Simulation summary

crystal & space group & theory & remark & result \\
\hline
Mn$_2$NiAuAs$_2$ & R3m & DFT (PBE) & - & cell volume V (hexagonal axes) 314.7 Å³; number of formula units Z 3 \\
CdCrPuO$_6$ & P$\bar{3}$1c & DFT (r2SCAN) & - & unit cell volume (18 atoms) 227.0 Å³; volume per atom 12.61 Å³ \\
ordered Sn$_{0.5}$Si$_{0.5}$ & P2$_1$ & DFT (LDA) & - & volume of the unit cell 273.1 Å³; number of atoms in the cell 12 \\
AgIn & P4/mmm & PBE+D3(BJ) & - & volume of the unit cell 40.20 Å³; number of formula units Z 1 \\
half-Heusler ZrPdGe & F-43m & DFT (r2SCAN) & - & cell volume V (Z = 4) 230.9 Å³ \\
TlBi$_2$Br$_7$ & P$\bar{1}$ & r2SCAN+rVV10 & - & volume of the conventional unit cell (Z = 2) 670.0 Å³ \\
Ti2GeC MAX phase & P63/mmc & MS2 & - & conventional cell volume (8 atoms) 105.1 Å³; volume per atom 13.14 Å³ \\
MnAg & Pm$\bar{3}$m & DFT (PBE) & not the ground state & unit cell volume 33.49 Å³; number of formula units Z 1; volume per atom 16.74 Å³ \\
Dion–Jacobson CsBa$_2$Ta$_3$O$_{10}$ & - & r2SCANh & - & unit cell volume (16 atoms) 248.3 Å³ \\
Li$_5$AuCl$_6$ & C2/m & PET-MAD-S 1.6 (machine-learned potential) & - & unit cell volume 447.0 Å³; number of formula units Z 2; volume per atom 18.63 Å³ \\
Mn$_2$Ga$_2$S$_5$ & P6$_3$/mmc & r2SCAN+rVV10 & not the ground state & volume of the conventional unit cell (18 atoms) 359.2 Å³ \\
wurtzite ZnTe & P63mc & SevenNet-l3i5 (machine-learned potential) & - & volume of the unit cell 118.7 Å³; number of atoms in the cell 4 \\